Compound; Space group; Theory; Remark; Total magnetic moment per formula unit [μB]
SrYS₂; P4/nmm, #129; DFT-PBE; -; 0.00
fayalite (ferrous orthosilicate); -; r²SCAN+U; -; 0.00
Cs₆LiTl₅Sn₇; Cm, #8; DFT-r2SCAN; -; 0.00
Mn₅VO₈; F4̄3m, #216; DFT-r2SCAN; -; 14.0
Rb2BaSiO4; P213; DFT-r2SCAN; -; 0.00
Mn₃Fe₃Ta₂O₁₂; P1, #1; DFT-r2SCAN; -; 1.0
Na5Al4F17; Imm2; DFT-r2SCAN; -; 0.00
Ba₂FeF₆; I4/mmm, #139; DFT-HSE06; other calculations of this phase find no net moment; 4.00
iron monotelluride (FeTe); P6₃/mmc, #194; DFT-r2SCAN; other calculations of this phase find no net moment; 2.81
Li2MnZrF8; I-4; PBE+U; another spin order may be lower; 5.00
Cs₂AuI₄; P4/mmm, #123; r²SCAN+rVV10; -; 0.00
CaCu4Zn8; I4/mmm; r²SCAN+rVV10; -; 0.00
MnRu₂Sb; P4/mmm, #123; AM05; other calculations of this phase find no net moment; 3.91
Ba₂CuP₂; C2/m, #12; vdW-DF-cx; -; 0.00
Cu₅Co₁₉O₃₂; Cm, #8; r²SCAN+U; -; 0.00
Na2Hg3F12; P-1; DFT-r2SCAN; the magnetic order is undecided; 0.00
La₂Ti₂Sb₂O₃; I4/mmm, #139; DFT-r2SCAN; the magnetic order is undecided; 1.18
Cs₂FeSe₂; Ibam, #72; HLE16; -; 4.00
orthorhombic magnesium germanium nitride; Pna2₁, #33; r²SCAN+rVV10; -; 0.00
Ce₃O₄Br; Cmcm, #63; r²SCAN+U; -; 3.00
BaHf₄S₈; R3m, #160; DFT-r2SCAN; -; 0.00
NaCaTiTaO₆; Pc, #7; r²SCANh; -; 0.00
In₂ZrSe₃; P2₁/m, #11; HSEsol; -; 0.00
Cr₆N₂AsP; I4̄2m, #121; WC; -; 0.00